Calculated properties

Task: estimate the DFT-r2SCAN result for CaMgSi₂Ge (space group Pm, no. 6).
Answer: formation energy -0.14 eV/atom

Q: What does r2SCAN with HSE06 band edges give for Nb substituting for W (NbW) in orthorhombic Sc₂W₃O₁₂ (site 8d at 0.14 0.4 0.38) (remark: further charges may be stable)?
A: The zero phonon line (electron capture at charge 0) is 4.44 eV.

Task: estimate the r2SCAN+D3 result for Ca₁₂Al₁₄O₃₃ (space group I4̄, no. 82) (remark: without LO-TO splitting).
Answer: highest zone-center phonon 942 cm-1

Q: What does DFT-r2SCAN give for U₂Tc₃Si₅ (space group P4/mnc, no. 128)?
A: The elastic constant (C11) is 302 GPa, the elastic constant (C12) is 103 GPa, the elastic constant (C13) is 103 GPa, the elastic constant (C33) is 251 GPa, the elastic constant (C44) is 53.6 GPa and the elastic constant (C66) is 108 GPa.

Task: estimate the r2SCAN+rVV10 result for Cs₂AgAsBr₆ (space group Fm3̄m, no. 225).
Answer: electrons per atom (filled shells, As 4p) 2.4, electrons per atom (filled shells, Br 4p) 5.5 and band centre from the valence band top (filled shells, Br 4p) -2.47 eV

Task: estimate the DFT-r2SCAN result for a neutral vacancy on the Se sublattice (VSe) in Mo₂TcSe₃ (space group P2₁/m, no. 11) (Se-rich).
Answer: formation energy 2.75 eV

Q: What does r2SCAN+rVV10 shifted to the HSE06 gap give for C₂₂H₃₂N₂NiO₁₀ (space group P1, no. 1)?
A: The onset of direct absorption at 1 per μm is 4.57 eV, the computed onset above band gap is 0.03 eV, the onset of direct absorption at 10 per μm is 5.51 eV, the direct absorption at 589 nm is 0.00 per μm and the efficiency of an ideal solar cell 0.5 μm thick by direct absorption is 0.0 %.

Task: estimate the DFT-r2SCAN result for Ba2GaSi3 (space group Fmmm).
Answer: unscreened plasma energy of free electrons 3.67 eV, least unscreened plasma energy over polarisations 2.19 eV, lowest plasmon 11.70 eV, sunlight absorbed by an opaque piece 52 %, daylight through a 10 nm film 49 % and width of hyperbolic range 0.00 eV